Computed values

Formula, Space group, Case, Method, Remark, Result, observed
monoclinic calcium neptunate, No. 12, -, r2SCAN+rVV10, -, modulus of elasticity in shear 64 GPa; tensile modulus 167 GPa, -
amorphous Ta0.7Si0.2Ti0.1O2.35, -, -, r2SCAN+rVV10, a learned potential made the glass, density 6.088 g/cc; tensile modulus 88.116 GPa; mean cation coordination number 5.217; mean bond length 1.890 Å; ΔE_form -3.026 eV per atom, -
orthorhombic AlCsCuF6, No. 74, -, r2SCAN+U, -, average volume per atom 14.3 Å3/atom, -
orthorhombic Ga3Zr2 (120), No. 43, -, DFT-PBEsol, -, E_surf 1.78 J m-2, -
orthorhombic CaLaPd2, No. 26, -, DFT-r2SCAN, -, modulus of elasticity in shear 22.0 GPa; tensile modulus 59.2 GPa; transverse contraction ratio 0.34; density 6.66 g/cc; bulk modulus under hydrostatic loading 63.1 GPa; universal anisotropic index 0.44, -
orthorhombic Ca2InSn3, No. 65, -, DFT-r2SCAN, -, ρ × λ (worst axis) 19.0 ×10⁻¹⁶ Ω m², -
Cs2NaBiCl6, R-3, -, r2SCAN+rVV10, -, number of electrons in occupied 5p states per Cs atom 6.0; Cs 5p-band center vs. VBM (occupied states) -6.43 eV; number of electrons in occupied 6s states per Bi atom 2.0; Bi 6s-band center vs. VBM (occupied states) -8.62 eV; number of electrons in occupied 6p states per Bi atom 1.8; number of electrons in occupied 3p states per Cl atom 5.6, -
CuNi4In, P-6m2, -, MS-B86bl, doubtful: it includes the strain energy of another functional's geometry, formation energy from the elements 0.13 eV per atom, -
half-Heusler MgPtSb (111), No. 216, "terminated by Sb over Pt and, on the other side, terminated by Mg over Pt", DFT-r2SCAN, -, averaged surface energy E_surf 0.90 J m-2; tensile surface stress averaged over both faces and all in-plane directions -0.7 N/m, -
monoclinic BiSSbSeTe, No. 8, +1% isotropic strain within the (100) plane, PET-OMat-S+D3(BJ) (machine-learned potential), -, average volume per atom 28.6 Å3/atom, -
monoclinic Bi4CaIn2Sr2, No. 12, -, r2SCAN+rVV10, -, single-crystal elastic constant C46 1.2 GPa, -
tetragonal Fe4Si3Ti, No. 123, +1% isotropic strain within the (001) plane, MACE-MPA-0 (machine-learned potential), -, strain energy 3.070 meV/atom; mean biaxial stress (tension positive) 4.474 GPa, -
orthorhombic GaO7SbY2, No. 74, -, DFT-r2SCAN, -, clamped-ion dielectric permittivity ε(∞) 4.04; ε_ion 15.6; refractive index 2.01; n_max − n_min 0.028; electronic zero-frequency reflectivity R(0) 0.113; electronic contribution to the polarizability 15.9 Å³ per formula unit, -
LaGaAl, P63/mmc, "In substituting for Al, 1 in 8", PET-MAD-S 1.6 (machine-learned potential), -, energy of substitution -0.06 eV, -
stannite Cu2CdSnS4, I-42m, "Cd vacancy, in the growth that favours it most", r2SCAN with HSE06 band edges, further charges may be stable, energy of formation for net charge 0 with the electron chemical potential at the VBM 2.15 eV; energy of formation for net charge -1 with the electron chemical potential at the VBM 2.24 eV; energy of formation for net charge -2 with the electron chemical potential at the VBM 2.58 eV, -
hexagonal CuNiSb2Sr2, No. 187, -, DFT-PBEsol, -, frequency of the lowest Γ-point optical mode (negative values denote imaginary frequencies) 63.18 cm⁻¹; basal-plane resistivity due to electron-phonon scattering at 300 K 17.08 uOhm cm; electron-phonon coupling constant λ 0.202; electron mean free path λ (300 K) 10.15 nm, -
orthorhombic K2PdSe2, No. 71, -, B3PW91, -, computed E_g 2.05 eV, -
monoclinic FeHfO12S3, No. 9, -, r2SCAN+U, -, formation energy from the elements -1.99 eV per atom, -
monoclinic Ca2Ga3Pd, No. 8, -, DFT-r2SCAN, -, Im ε_inter at ħω = 0.5 eV 32; Im ε_inter at ħω = 0.75 eV 51; Im ε_inter at ħω = 1 eV 30; Im ε_inter at ħω = 1.25 eV 30; Im ε_inter at ħω = 1.5 eV 22; Im ε_inter at ħω = 2 eV 19, -
monoclinic AlO3Rh, No. 12, -, DFT-HSE06, -, computed minimum direct energy gap 3.41 eV, -
hexagonal AgAuZn6, No. 187, -, DFT-r2SCAN, -, average Bader charge of Ag -0.40 e; average Bader charge of Au -0.89 e; average Bader charge of Zn 0.22 e, -
NiRh4CuGa2, P4/mmm, -, DFT-r2SCAN, -, ⟨V_Bader⟩(Ni) 10.2 Å^3; ⟨V_Bader⟩(Rh) 15.6 Å^3; ⟨V_Bader⟩(Cu) 10.3 Å^3; ⟨V_Bader⟩(Ga) 10.7 Å^3, -
KBeP, Pnma, -, DFT-r2SCAN, -, modulus of elasticity in shear 15.6 GPa; tensile modulus 39.9 GPa; transverse contraction ratio 0.28; density 1.93 g/cc; bulk modulus under hydrostatic loading 27.2 GPa; universal anisotropic index 5.7, -
tetragonal Be4CdTe5, No. 119, -, evGW0 from r2SCAN, -, evGW0 direct band gap 3.01 eV, -
monoclinic CeCl6Pt, No. 12, -, DFT-HSE06, -, computed E_g 1.99 eV, -
SrBi2O6, P-31m, "Sr on Bi's site, in equilibrium with the phases into which the crystal would decompose", r2SCAN with HSE06 band edges, further charges may be stable, energy of formation for net charge +2 with the electron chemical potential at the VBM 0.99 eV; energy of formation for net charge +1 with the electron chemical potential at the VBM 2.84 eV; energy of formation for net charge -1 with the electron chemical potential at the VBM 7.79 eV; energy of formation for net charge -2 with the electron chemical potential at the VBM 9.93 eV; energy of formation for net charge -3 with the electron chemical potential at the VBM 12.49 eV, -
tetragonal CaCd4F10, No. 139, -, DFT-HSE06, -, computed E_g 5.49 eV, -
monoclinic BeK2S4Si, No. 13, -, DFT-r2SCAN, -, average volume per atom 25.3 Å3/atom, -
orthorhombic Cu2RuS3, No. 59, -, r2SCAN+rVV10, -, density 5.10 g/cc; formation energy with respect to competing phases 313 meV/atom; cohesive energy per atom 4.20 eV per atom; DOS(E_F) 0.52 per eV per atom, -
orthorhombic strontium zirconate, No. 63, mobile electrons, HSE06 with spin–orbit coupling, -, thermoelectric power at 600 K and a carrier density of 1e+18 cm⁻³ -572 μV/K; thermoelectric power at 600 K and a carrier density of 1e+19 cm⁻³ -376 μV/K; thermoelectric power at 600 K and a carrier density of 1e+20 cm⁻³ -196 μV/K; thermoelectric power at 600 K and a carrier density of 1e+21 cm⁻³ -91 μV/K, -
tetragonal calcium selenate, No. 141, -, DFT-r2SCAN, -, E_hull 0.0 meV/atom; cohesive energy per atom 4.48 eV per atom; density 3.69 g/cc, "CaSeO4 (tetragonal, I41/a): density 3.93 g/cm³"
CuAlTeO6, P42nm, "(101) surface, ending in O over Al, from the bulk band edges", DFT-r2SCAN, -, valence band maximum below the vacuum level 7.31 eV, -